Crystal & Space group & System & Method & Result & expt. \\
\hline
Rh2SF & P-6m2 & - & GGA-PBE & ρ 6.67 g/cm^3; energy relative to the most stable decomposition products 202 meV per atom; cohesive energy per atom 4.46 eV per atom; DOS(E$_{F}$) 0.37 per eV per atom & - \\
orthorhombic PdKCsPo$_{2}$ & Pmmn & - & r²SCAN & ρ 6.04 g/cm^3; energy relative to the most stable decomposition products 13 meV per atom; cohesive energy per atom 2.79 eV per atom & - \\
trigonal CrLi$_{2}$O$_{2}$F & P-3m1 & - & r2SCAN+U & ρ 3.79 g/cm^3; energy relative to the most stable decomposition products 3 meV per atom & - \\
cubic BeTa & Pm-3m & - & GGA-PBE & ρ 11.77 g/cm^3; energy relative to the most stable decomposition products 308 meV per atom; cohesive energy per atom 5.82 eV per atom; DOS(E$_{F}$) 0.76 per eV per atom & - \\
rhombohedral Bi$_{2}$SrTe$_{4}$ & R-3m & - & r²SCAN & ρ 6.52 g/cm^3; energy relative to the most stable decomposition products 38 meV per atom; cohesive energy per atom 2.94 eV per atom & - \\
AgMn(PO4)2 & C2/m & - & r2SCAN+U & ρ 4.23 g/cm^3; energy relative to the most stable decomposition products 8 meV per atom & - \\
monoclinic Y$_{2}$BaF$_{8}$ & C2/m & - & r²SCAN & ρ 5.04 g/cm^3; energy relative to the most stable decomposition products -6 meV per atom; cohesive energy per atom 6.01 eV per atom & density = 5 g/cm³ \\
SrPd5 & P6/mmm & - & r²SCAN & ρ 9.24 g/cm^3; cohesive energy per atom 4.10 eV per atom; DOS(E$_{F}$) 0.87 per eV per atom & density = 9.266 g/cm³ (Cu5Ca type) \\
cubic InCs$_{2}$AsI$_{6}$ & Fm-3m & - & r2SCAN+rVV10 & ρ 4.75 g/cm^3; energy relative to the most stable decomposition products 98 meV per atom; cohesive energy per atom 2.54 eV per atom; DOS(E$_{F}$) 0.01 per eV per atom & - \\
rhombohedral TlBa$_{4}$N$_{2}$ & R-3m & - & rev-vdW-DF2 & ρ 5.72 g/cm^3; energy relative to the most stable decomposition products 35 meV per atom; DOS(E$_{F}$) 0.64 per eV per atom & - \\
La7Pd3 & P63mc & - & r²SCAN & ρ 6.96 g/cm^3; energy relative to the most stable decomposition products -16 meV per atom; cohesive energy per atom 4.52 eV per atom; DOS(E$_{F}$) 1.04 per eV per atom & - \\
4H-CdI$_{2}$ & - & - & optB86b-vdW & ρ 5.66 g/cm^3 & density = 5.67 g/cm³ \\
cubic CrInCs$_{2}$Cl$_{6}$ & Fm-3m & - & r2SCAN+U & ρ 3.55 g/cm^3 & - \\
V2W3GeC4 & P-6m2 & no spin & r²SCAN & ρ 11.81 g/cm^3; cohesive energy per atom 7.01 eV per atom; DOS(E$_{F}$) 0.47 per eV per atom & - \\
orthorhombic SnInBr$_{3}$ & Cmcm & - & r2SCAN+rVV10 & ρ 4.81 g/cm^3; energy relative to the most stable decomposition products 30 meV per atom; cohesive energy per atom 2.89 eV per atom & - \\
rhombohedral RbIO$_{3}$ & R3m & - & r²SCAN & ρ 4.62 g/cm^3; energy relative to the most stable decomposition products -115 meV per atom; cohesive energy per atom 3.11 eV per atom & density = 4.471 g/cm³ (305 K) \\
In3Se4 & P-3m1 & - & r2SCAN+rVV10 & ρ 5.42 g/cm^3; energy relative to the most stable decomposition products 81 meV per atom; cohesive energy per atom 3.27 eV per atom; DOS(E$_{F}$) 0.46 per eV per atom & - \\
defect chalcopyrite In$_{2}$ZnTe$_{4}$ & - & - & r2SCAN+rVV10 & ρ 5.72 g/cm^3; energy relative to the most stable decomposition products -17 meV per atom; cohesive energy per atom 2.90 eV per atom & density = 5.83 g/cm³ (defect chalcopyrite) \\
Rb3TlF4 & Pm-3m & - & r²SCAN & ρ 5.00 g/cm^3; energy relative to the most stable decomposition products 11 meV per atom & - \\
rhombohedral Ba$_{2}$LuBeO$_{6}$B & R3m & - & r²SCAN & ρ 6.20 g/cm^3; energy relative to the most stable decomposition products 7 meV per atom; cohesive energy per atom 6.40 eV per atom & - \\
rhombohedral AgLi$_{4}$H$_{3}$ & R-3m & - & vdW-DF3-opt2 & ρ 2.86 g/cm^3; energy relative to the most stable decomposition products 36 meV per atom; DOS(E$_{F}$) 0.10 per eV per atom & - \\
tetragonal Bi$_{2}$AcO$_{4}$Br & P4/mmm & - & r²SCAN & ρ 8.50 g/cm^3; cohesive energy per atom 4.68 eV per atom & - \\
tetragonal CoKO$_{2}$ & P4/nmm & - & GGA-PBE & ρ 3.68 g/cm^3; energy relative to the most stable decomposition products 74 meV per atom; cohesive energy per atom 4.21 eV per atom & density = 3.65 g/cm³ (tetragonal, powder, directly measured, not X-ray density) \\
monoclinic CaBaB$_{4}$O$_{8}$ & P2 & - & r²SCAN & ρ 3.31 g/cm^3; energy relative to the most stable decomposition products 40 meV per atom; cohesive energy per atom 6.57 eV per atom & - \\
P₃UZn₃ & P6₃/mmc & - & GGA-PBE & ρ 6.44 g/cm^3; energy relative to the most stable decomposition products 36 meV per atom; cohesive energy per atom 3.28 eV per atom; DOS(E$_{F}$) 0.44 per eV per atom & - \\
Ba2MgMoO6 & Fm-3m & - & r²SCAN & ρ 6.14 g/cm^3; energy relative to the most stable decomposition products -38 meV per atom; cohesive energy per atom 5.74 eV per atom & - \\
Ta2Ir & P63/mmc & - & r²SCAN & ρ 18.19 g/cm^3; energy relative to the most stable decomposition products 244 meV per atom; cohesive energy per atom 8.01 eV per atom; DOS(E$_{F}$) 0.73 per eV per atom & - \\
face-centered tetragonal In & - & - & GGA-PBEsol & ρ 7.457 g/cm^3; mean distance to the closest neighbouring atom 3.280 Å & density = 7.286 g/cm³ (tetragonal, calculated from X-ray cell) \\
NaMn2H3O & I-4m2 & - & r²SCAN & ρ 3.31 g/cm^3; cohesive energy per atom 3.08 eV per atom & - \\
orthorhombic CoNbZr & Fddd & - & GGA-PBE & ρ 8.00 g/cm^3; cohesive energy per atom 6.26 eV per atom; DOS(E$_{F}$) 1.10 per eV per atom & - \\
tetragonal ZnBaF$_{4}$ & I4/mcm & - & GGA-PBE & ρ 4.49 g/cm^3; energy relative to the most stable decomposition products 59 meV per atom; cohesive energy per atom 4.31 eV per atom & - \\
cubic Os$_{7}$Hf$_{4}$Sb$_{6}$ & Im-3m & - & GGA-PBE & ρ 14.64 g/cm^3; energy relative to the most stable decomposition products 260 meV per atom; cohesive energy per atom 5.97 eV per atom; DOS(E$_{F}$) 0.52 per eV per atom & - \\